Simulation summary

- Ti4CoPd (space group P4/mmm): r²SCAN magnetization M 0.09 Bohr magnetons per atom
- AgRu(SO4)2 (space group C2/m): r²SCAN magnetization M 0.00 Bohr magnetons per atom
- C15 TaCo2: BLYP magnetization M 0.23 Bohr magnetons per atom
- LuMnO3 (space group P63cm): r²SCAN0 magnetization M 0.27 Bohr magnetons per atom
- NaScSnO4 (space group Pmc21): r²SCAN+rVV10 magnetization M 0.00 Bohr magnetons per atom
- Ag2AsSe3 (space group Imm2): r²SCAN+rVV10 magnetization M 0.00 Bohr magnetons per atom
- Hf2ZrFe4Si4 (space group Immm): r²SCAN magnetization M 0.00 Bohr magnetons per atom
- In3Se4 (space group C2/m): r²SCAN magnetization M 0.00 Bohr magnetons per atom
- Mn3MoO6 (space group R-3): r²SCAN+U magnetization M 0.50 Bohr magnetons per atom
- K3La3USe8 (space group R-3m): r²SCAN+rVV10 magnetization M 0.00 Bohr magnetons per atom
- MnCo3Pt2Ni2 (space group P-4m2), at a pressure of 8 GPa: r²SCAN magnetization M 1.43 Bohr magnetons per atom
- Ti2PtGa (space group P4/mmm): r²SCAN magnetization M 0.00 Bohr magnetons per atom
- Gd2NBr2 (space group P-3m1): r²SCAN+rVV10 magnetization M 2.92 Bohr magnetons per atom
- CuNpF6 (space group P-1): r²SCAN+U magnetization M 0.25 Bohr magnetons per atom
- Nb4Mo3Co2 (space group P-3m1): PBEsol+SOC magnetization M 0.26 Bohr magnetons per atom
- Fe4RhAlSi4 (space group P4mm): r²SCAN magnetization M 0.00 Bohr magnetons per atom
- Sr2MnRh2 (space group Immm): r²SCAN magnetization M 0.00 Bohr magnetons per atom
- Sr2NpO4 (space group Pbam): r²SCAN+U magnetization M 0.43 Bohr magnetons per atom
- CdMnO2 (space group R-3m): r²SCAN+U magnetization M 0.00 Bohr magnetons per atom
- Sr2Ti2O5 (space group C2/m): r²SCAN+U magnetization M 0.00 Bohr magnetons per atom
- La4ON2 (space group R-3m): vdW-DF3-opt2 magnetization M 0.00 Bohr magnetons per atom
- ThPd2Si2 (space group I4/mmm): r²SCAN magnetization M 0.00 Bohr magnetons per atom
- kieserite (MgSO4·H2O): r²SCAN+rVV10 magnetization M 0.00 Bohr magnetons per atom
- RbW2O6F (space group C2): r²SCAN+rVV10 magnetization M 0.00 Bohr magnetons per atom
- Li4AlTcO6 (space group C2): r²SCAN magnetization M 0.17 Bohr magnetons per atom
- YCo2SiAs (space group I4mm): rev-vdW-DF2 magnetization M 0.17 Bohr magnetons per atom
- Cd2MnTe3 (space group P3m1): r²SCAN+rVV10 magnetization M 0.00 Bohr magnetons per atom
- γ′-TiCo3: PBEsol magnetization M 0.59 Bohr magnetons per atom
- LiMgCo3Sn3 (space group C2/m): r²SCAN magnetization M 0.50 Bohr magnetons per atom
- Ti2ZrMoSe8 (space group C2/m), +3% (100) biaxial strain, out-of-plane dimension fixed: r²SCAN+rVV10 magnetization M 0.17 Bohr magnetons per atom
- ZnIn2Ga2As4Te (space group Cm): r²SCAN+rVV10 magnetization M 0.00 Bohr magnetons per atom
- BaCrN3 (space group P21/m): r²SCAN magnetization M 0.20 Bohr magnetons per atom